DFT results

[r2SCAN+rVV10] ordered InAs0.5P0.5 (I-42d), T = 300 K: cubic forces at classical thermal displacements percent of harmonic = 18, four phonon percent of heat carrying phonons scattering = 35, tunnelling percent of conductivity = 1
[DFT (r2SCAN)] Au3Zn7 (C2/m): width of hyperbolic range = 0.00 eV, mean interband ε2 from 800 to 2500 nm = 39
[DFT (r2SCAN)] La6Ru2RhPt (R3): states at Fermi level with spin-orbit coupling = 0.52 per eV per atom, cohesive energy with spin-orbit coupling = 5.11 eV/atom
[DFT (r2SCAN)] NaBaClF2 (P4mm): energy above hull = 72 meV/atom, cohesive energy = 4.52 eV/atom, density = 3.38 g/cm³
[DFT (r2SCAN)] RhPtCu6 (P4/mmm): calculated band gap = 0.00 eV
[r2SCAN+rVV10] CaAg2SnBr6 (R-3): mean Bader charge (Ag) = 0.51 e, mean Bader charge (Ca) = 1.57 e, mean Bader charge (Sn) = 1.22 e, mean Bader charge (Br) = -0.63 e
[r2SCAN+SOC] Cu2MnTi3Se8 (R-3m): orbital moments (spins along c, Cu) = 0.002 μB, orbital moments (spins along c, Ti) = -0.004 μB, orbital moments (spins along a, Cu) = 0.004 μB, orbital moments (spins along a, Ti) = -0.008 μB
[r2SCAN with HSE06 band edges] SiC (P3m1), interstitial H, growth conditions most conducive to defect formation: formation energy with Fermi level in mid gap = 2.62 eV